Calculated properties

MnCo3 in Pmmm, No. 47 / DFT-PBEsol (remark: doubtful) / cell volume V (Z = 1) 40.88 Å³
SnZn2O3 in Cm, No. 8 / SevenNet-0 (machine-learned potential) / conventional cell volume 379.2 Å³ / number of formula units Z 4
WMoN2 in Imm2, No. 44 / DFT-PBEsol / volume of the conventional unit cell 158.1 Å³ / number of formula units Z 4
CsCuFe2S4 in Cm, No. 8 / DFT (r2SCAN) / volume of the unit cell (Z = 2) 448.5 Å³
Ti2CoCu in P4/mmm / PET-OMat-S (machine-learned potential) / cell volume V 55.27 Å³ / number of formula units Z 1 / volume per atom 13.82 Å³
Sc2Zr2Tl4C3 in P-3m1, No. 164 / DFT (r2SCAN) / cell volume V 215.2 Å³ / number of formula units Z 1 / volume per atom 19.56 Å³
Cr3Fe2Ir4 in Immm, No. 71 / DFT-PBEsol (remark: not the ground state; doubtful: two programs disagree under PBEsol) / unit cell volume (18 atoms) 226.0 Å³
Sn4S3Se in Cmmm, No. 65 / DFT-PBE / cell volume V 416.0 Å³ / number of formula units Z 2